Computed values

formula & space group & functional & result \\
\hline
Ga$_{2}$Al$_{3}$PBi$_{4}$ & R3m & PBEsol+D3(BJ) & unit cell volume (hexagonal axes, 30 atoms) 848.5 Å³ \\
Y$_{2}$Ge$_{2}$O$_{7}$ & P2$_{1}$/c & r2SCAN meta-GGA & cell volume V 616.4 Å³; number of atoms in the cell 44 \\
W$_{2}$CaB$_{6}$ & Immm & r2SCAN meta-GGA & unit cell volume 187.0 Å³; number of atoms in the cell 18 \\
InAl$_{3}$As$_{4}$ & P$\bar{4}$3m & r2SCAN meta-GGA & unit-cell volume 193.0 Å³; number of formula units Z 1 \\
PbSbO2Cl & Cmcm & r2SCAN meta-GGA & cell volume 379.8 Å³; number of atoms in the cell 20; volume per atom 18.99 Å³ \\
NaO$_{3}$ & Imm2 & r2SCAN meta-GGA & conventional cell volume (8 atoms) 98.55 Å³ \\
W$_{2}$CuGdO$_{8}$ & P$\bar{1}$ & r2SCAN+U & unit cell volume 302.9 Å³; number of atoms in the cell 24 \\
stishovite (SiO$_{2}$) & - & PET-MAD-S 1.6 (machine-learned potential) & unit cell volume (6 atoms) 46.77 Å³ \\
CdS & R3m & HSE06+D3 & volume of the unit cell (hexagonal axes) 859.0 Å³; number of atoms in the cell 36; volume per atom 23.86 Å³ \\
Cu$_2$Hg$_2$Sc$_2$TeS$_5$ & P1 & GGA-PBEsol & unit cell volume 277.3 Å³; number of atoms in the cell 12; volume per atom 23.10 Å³ \\
PbHgTe$_{2}$ & P4/mmm & MS2 & cell volume (4 atoms) 121.3 Å³ \\
V$_{2}$Zn$_{3}$O$_{8}$ & P2$_{1}$/c & r2SCAN meta-GGA & conventional cell volume 346.8 Å³; number of atoms in the cell 26 \\
MgPbSSe & C2/m & r2SCAN meta-GGA & unit cell volume (Z = 4) 460.9 Å³ \\
AlAg$_{5}$Y$_{2}$ & R$\bar{3}$m & GGA-PBE & unit cell volume (hexagonal axes, Z = 3) 489.3 Å³ \\
AuCsO$_{2}$ & C2/c & r2SCAN meta-GGA & unit cell volume (Z = 4) 400.6 Å³; volume per atom 25.04 Å³ \\
Ag$_{3}$Cu$_{2}$ & Immm & DFT-LDA & volume of the unit cell 141.3 Å³; number of formula units Z 2 \\
SnSc$_{2}$GeO$_{5}$ & P3m1 & r2SCAN+rVV10 & unit cell volume (Z = 1) 120.5 Å³ \\
Ga-I & - & DFT-LDA & unit cell volume (8 atoms) 149.3 Å³ \\
Bi$_{4}$Au$_{3}$Nd$_{3}$ & I$\bar{4}$3d & GGA-PBE & unit cell volume (Z = 4) 1103 Å³ \\
perovskite-type InSc$_{3}$B & - & r2SCAN meta-GGA & unit-cell volume (Z = 1) 102.7 Å³ \\
ordered Sr$_{2}$Zr$_{0.75}$Ti$_{0.25}$GeO$_{6}$ & Pm$\bar{3}$m & r2SCAN meta-GGA & volume of the unit cell 488.4 Å³; number of atoms in the cell 40 \\
ordered Hf$_{0.5}$Zr$_{0.5}$S$_{2}$ & Pc & PET-OMat-S (machine-learned potential) & volume of the conventional unit cell 241.2 Å³; number of atoms in the cell 12 \\
In$_{3}$Cu$_{4}$Ni$_{4}$Pd & P3m1 & HSE06 hybrid DFT & unit cell volume (12 atoms) 165.1 Å³ \\
ScInGa2O6 & R3 & vdW-DF-cx & unit cell volume (hexagonal axes) 334.7 Å³; number of atoms in the cell 30 \\